Simulation summary

Task: estimate the HSE06 + SOC result for MgSb4Se7 (space group C2/m).
Answer: intrinsic thermopower along the third most conductive direction at 900 K 22 uV/K

Task: estimate the HSE06 + SOC result for wurtzite CuH.
Answer: undoped Seebeck coefficient at 900 K -95 uV/K

Q: What does HSE06 + SOC give for SrGe3S4 (space group Pm, No. 6)?
A: The intrinsic S(600 K) along the σ_max axis is -584 uV/K, the intrinsic S(900 K) along the σ_max axis is -374 uV/K, the intrinsic S at T = 600 K along the principal axis with the second-largest σ is -442 uV/K, the intrinsic S at T = 900 K along the principal axis with the second-largest σ is -270 uV/K, the intrinsic thermopower along the third most conductive direction at 600 K is 349 uV/K and the intrinsic thermopower along the third most conductive direction at 900 K is 234 uV/K.

Q: What does r²SCAN + SOC give for Hg2Cd2ZnTe5 (space group I-4m2, No. 119) (remark: The undoped crystal's own electrons and holes change the coefficient by 10 μV/K or more up to 10¹⁹ per cm³ at 600 K and up to 10¹⁹ at 900 K, and the second set's often at heavier doping and lower temperature too. Those values, of which some even have their sign reversed, hang on the gap, and on giving electrons and holes the same relaxation time. r2SCAN usually makes a gap too narrow. HSE06 gives these bands a gap of 0.60 eV)?
A: The undoped Seebeck coefficient at 300 K is -361 uV/K, the undoped Seebeck coefficient at 600 K is -191 uV/K and the undoped Seebeck coefficient at 900 K is -139 uV/K.

Task: estimate the r²SCAN + SOC result for AgCuGa2O4 (space group P-6m2, No. 187) (remark: The undoped crystal's own electrons and holes change the coefficient by 10 μV/K or more up to 10¹⁹ per cm³ at 600 K and up to 10²⁰ at 900 K, and the second set's often at heavier doping and lower temperature too. Those values, of which some even have their sign reversed, hang on the gap, and on giving electrons and holes the same relaxation time. r2SCAN usually makes a gap too narrow. HSE06 gives these bands a gap of 1.64 eV).
Answer: undoped Seebeck coefficient at 600 K -313 uV/K and undoped Seebeck coefficient at 900 K -196 uV/K

Q: What does r²SCAN + SOC give for SrNi2S4 (space group P21/m, No. 11) (remark: The undoped crystal's own electrons and holes change the coefficient by 10 μV/K or more up to 10¹⁹ per cm³ at 600 K and up to 10²⁰ at 900 K, and the second set's often at heavier doping and lower temperature too. Those values, of which some even have their sign reversed, hang on the gap, and on giving electrons and holes the same relaxation time. r2SCAN usually makes a gap too narrow)?
A: The intrinsic S(600 K) along the σ_max axis is -527 uV/K, the intrinsic S(900 K) along the σ_max axis is -380 uV/K, the intrinsic S at T = 600 K along the principal axis with the second-largest σ is -323 uV/K, the intrinsic S at T = 900 K along the principal axis with the second-largest σ is -381 uV/K, the intrinsic thermopower along the third most conductive direction at 600 K is -500 uV/K and the intrinsic thermopower along the third most conductive direction at 900 K is -258 uV/K.

Task: estimate the HSE06 + SOC result for Zr2NiRuBi2 (space group I-42d).
Answer: undoped Seebeck coefficient at 600 K -20 uV/K and undoped Seebeck coefficient at 900 K -31 uV/K

Q: What does r²SCAN + SOC give for Ca2MgSbN (space group P4/mmm, No. 123) (remark: The undoped crystal's own electrons and holes change the coefficient by 10 μV/K or more up to 10¹⁹ per cm³ at 300 K, up to 10¹⁹ at 600 K and up to 10²⁰ at 900 K, and the second set's often at heavier doping and lower temperature too. Those values hang on the gap, and on giving electrons and holes the same relaxation time. r2SCAN usually makes a gap too narrow. HSE06 gives these bands a gap of 0.05 eV)?
A: The intrinsic Seebeck coefficient along the a axis at 300 K is -73 uV/K, the intrinsic Seebeck coefficient along the a axis at 600 K is -77 uV/K, the intrinsic Seebeck coefficient along the a axis at 900 K is -76 uV/K, the Seebeck coefficient Sc of the undoped material at 300 K is 164 uV/K, the Seebeck coefficient Sc of the undoped material at 600 K is 132 uV/K and the Seebeck coefficient Sc of the undoped material at 900 K is 110 uV/K.

Task: estimate the r²SCAN + SOC result for Ag2Zn2TeO6 (space group C2/m, No. 12) (remark: The undoped crystal's own electrons and holes change the coefficient by 10 μV/K or more up to 10¹⁸ per cm³ at 900 K, and the second set's often at heavier doping and lower temperature too. Those values hang on the gap, and on giving electrons and holes the same relaxation time. r2SCAN usually makes a gap too narrow. HSE06 gives these bands a gap of 2.12 eV).
Answer: undoped Seebeck coefficient at 600 K -581 uV/K and undoped Seebeck coefficient at 900 K -408 uV/K

Task: estimate the HSE06 + SOC result for BiGeTe3 (space group C2/m, No. 12).
Answer: intrinsic S(300 K) along the σ_max axis -82 uV/K, intrinsic S(600 K) along the σ_max axis -112 uV/K, intrinsic S(900 K) along the σ_max axis -115 uV/K, intrinsic S at T = 300 K along the principal axis with the second-largest σ 186 uV/K, intrinsic S at T = 600 K along the principal axis with the second-largest σ 191 uV/K and intrinsic S at T = 900 K along the principal axis with the second-largest σ 185 uV/K

Task: estimate the r²SCAN + SOC result for MgHgSeS (space group R3m) (remark: The undoped crystal's own electrons and holes change the coefficient by 10 μV/K or more up to 10¹⁸ per cm³ at 900 K, and the second set's often at heavier doping and lower temperature too. Those values hang on the gap, and on giving electrons and holes the same relaxation time. r2SCAN usually makes a gap too narrow. HSE06 gives these bands a gap of 1.12 eV).
Answer: undoped Seebeck coefficient at 600 K -431 uV/K and undoped Seebeck coefficient at 900 K -294 uV/K

Q: What does HSE06 + SOC give for Cd2Sn2SbP3 (space group C2, No. 5)?
A: The undoped Seebeck coefficient at 600 K is -463 uV/K and the undoped Seebeck coefficient at 900 K is -296 uV/K.